First-principles data

According to rMS-RPBEl, Au1 Ta1 (P4/mmm, no. 123) (3:3 superlattice) has a volume of 17.4 Å³ per atom.